We ran DFT-r2SCAN on MnRuIrGa (F-43m) and found that its net moment per formula unit is 0.00 μB. When HgNb7S16 (P2/c) is calculated with r2SCAN+rVV10 (remark: the magnetic order is undecided), the total spin moment per formula unit is 0.00 μB. When BaMg2P2 (P-3m1) is calculated with r2SCAN+rVV10, the magnetic moment is 0.00 μB/formula unit. We ran DFT-r2SCAN on MnAu (P4/mmm) and found that its magnetic moment is 0.00 μB per formula unit. When Cd2V3O8 (C2/m) is calculated with PBE+U (remark: another spin order may be lower), the total spin moment per formula unit is 3.00 μB. We ran r2SCAN+SOC on TaVTi4Ga2 (I4/mmm) (remark: another spin order may be lower) and found that its total magnetic moment per formula unit is 2.26 μB. We ran vdW-DF-cx on Fe4STe3 (P4mm) (remark: other calculations of this phase find no net moment) and found that its total magnetic moment per formula unit is 8.60 μB. We ran HSE03 on Rb2NaCe3S6 (C2/m) (remark: another spin order may be lower) and found that its magnetic moment is 3.0 μB/formula unit.